Au6Pd2Zr (space group C2/m, no. 12) was studied in DFT-r2SCAN, where its states at the Fermi level equals 0.33 per eV per atom.
Within DFT-r2SCAN, Ag2Si2Y (space group I4/mmm, no. 139) is found to have a states at the Fermi level of 0.19 per eV per atom.
Within DFT-r2SCAN, Cu3Pt5 (space group P1, no. 1) is found to have a states at the Fermi level of 0.88 per eV per atom.
Within DFT-r2SCAN, GeSc6Zn5 (space group Cmmm, no. 65) is found to have a states at the Fermi level of 0.77 per eV per atom.
Within DFT-r2SCAN, Ge3MnV12 (space group Pmmm, no. 47) is found to have a states at the Fermi level of 0.82 per eV per atom.
Within DFT-r2SCAN, RhInSn (space group F-43m) is found to have a states at the Fermi level of 0.47 per eV per atom.
TiVIr2 (space group Cmcm) was studied in DFT-r2SCAN, where its states at the Fermi level equals 0.55 per eV per atom.
Within DFT-r2SCAN, hexagonal Mn3Sn is found to have a states at the Fermi level of 0.73 per eV per atom.
Y2Rh2Pd (space group P4/mbm) was studied in DFT-r2SCAN, where its states at the Fermi level equals 0.35 per eV per atom.
Sr2Pt5Ge4 (space group Fmmm) was studied in DFT-r2SCAN, where its states at the Fermi level equals 0.46 per eV per atom.
Within DFT-r2SCAN, Ba3Ru2OsO9 (space group R-3m) is found to have a states at the Fermi level of 0.19 per eV per atom.
Within DFT-r2SCAN, La4Pt3Ga16 (space group P4/mmm) is found to have a states at the Fermi level of 0.27 per eV per atom.
EuPb6Y (space group P4/mmm, no. 123) was studied in DFT-r2SCAN, where its states at the Fermi level equals 0.65 per eV per atom.
Within DFT-r2SCAN, Cr3Nb4Ru (space group Pmmm, no. 47) is found to have a states at the Fermi level of 0.56 per eV per atom.
Within r²SCAN+rVV10, O2Rb9 (space group P2_1/m, no. 11) is found to have a states at the Fermi level of 0.35 per eV per atom.
Ce2GaNbN5 (space group Cmc21) was studied in DFT-r2SCAN, where its states at the Fermi level equals 0.34 per eV per atom.
Within DFT-r2SCAN, AgInMgY (space group F-43m, no. 216) is found to have a states at the Fermi level of 0.32 per eV per atom.
Ge2IrMg2 (space group C2/m, no. 12) was studied in DFT-r2SCAN, where its states at the Fermi level equals 0.28 per eV per atom.
Within DFT-r2SCAN, Pd5TlP (space group P4/mmm) is found to have a states at the Fermi level of 0.15 per eV per atom.
Within DFT-r2SCAN, GaMnRuW (space group F-43m, no. 216) is found to have a states at the Fermi level of 0.13 per eV per atom.
Within r²SCAN+rVV10, AgSSeTeTlZr (space group P2_1/m, no. 11) is found to have a states at the Fermi level of 0.038 per eV per atom.
Within DFT-r2SCAN, Ca2TiIr4Ge3 (space group P-4m2) is found to have a states at the Fermi level of 0.42 per eV per atom.
Within DFT-r2SCAN, HfNb2 (space group I4/mmm, no. 139) is found to have a states at the Fermi level of 1.33 per eV per atom.
InSY2 (space group R-3m, no. 166) was studied in r²SCAN+rVV10, where its states at the Fermi level equals 0.46 per eV per atom.
MoNb4Rh5 (space group Pmmm, no. 47) was studied in DFT-r2SCAN, where its states at the Fermi level equals 0.81 per eV per atom.
Within DFT-r2SCAN, Ni9SnTi2 (space group P4/mmm, no. 123) is found to have a states at the Fermi level of 0.16 per eV per atom.
Within DFT-r2SCAN, MgMnNiRh (space group F-43m, no. 216) is found to have a states at the Fermi level of 0.38 per eV per atom.
Within DFT-r2SCAN, Ca5LaS6 (space group C2/m, no. 12) is found to have a states at the Fermi level of 0.20 per eV per atom.
Within DFT-r2SCAN, Ca2Zn5Si3 (space group P-4m2) is found to have a states at the Fermi level of 0.32 per eV per atom.
Within DFT-r2SCAN, HfZrTiZn (space group P4mm) is found to have a states at the Fermi level of 0.95 per eV per atom.
Within r²SCAN+rVV10, La5IrSe4 (space group I4/mmm) is found to have a states at the Fermi level of 0.59 per eV per atom.
MgRu2Ta (space group P4/mmm, no. 123) was studied in DFT-r2SCAN, where its states at the Fermi level equals 0.49 per eV per atom.